Calculated properties

We ran DFT (r2SCAN) on Ti2CoB2 (space group Cmmm) and found that its log moment slope with log volume is 1.86 and its hydrostatic bulk modulus is 207 GPa. When V3Se2S4 (space group P3m1) is calculated with r2SCAN+rVV10, the log moment slope with log volume is 0.45 and the hydrostatic bulk modulus is 31.6 GPa.